Computed values

1. AlSiTe3 (space group P-31m): G0W0 from r2SCAN (with r2SCAN's spin-orbit coupling added) calculated direct QP gap minus fundamental QP gap (G_0W_0, SOC included) 0.17 eV